1. BaLiSb (space group #194): r²SCAN+rVV10 with the gap of HSE06, with independent particles film extinction coefficient at 193 nm 1.86, index of refraction of the film at 193 nm 1.11
2. InY2Ge2 (space group #127): r²SCAN, with independent particles film extinction coefficient at 193 nm 2.17, index of refraction of the film at 193 nm 1.21
3. Bi3TeSe6 (space group #11): r²SCAN+rVV10, with independent particles film extinction coefficient at 193 nm 1.60, index of refraction of the film at 193 nm 1.00
4. V2HfO6 (space group #12): r²SCAN+U with the gap of HSE06, with independent particles film extinction coefficient at 193 nm 0.82, index of refraction of the film at 193 nm 2.66